DFT results

Formula; Symmetry; Case; Functional; Length of lattice vector c [Å]; Mass density [g/cm³]; Average nearest-neighbor distance ⟨dNN⟩ [Å]; Shortest B nearest-neighbour distance [Å]; Longest B–X distance (X = first-shell neighbor) [Å]; out-of-plane strain normal to (10-10) [%]; measured
AlB2-type yttrium diboride; P6/mmm, hexagonal; -1.5% (10-10) biaxial strain; GGA-PBEsol; 3.764; 5.301; 2.129; 1.866; 1.914; 0.570; unstrained YB2 (AlB2 type, P6/mmm): c = 3.838 Å, density 5.05 g/cm³ (calculated from lattice parameters)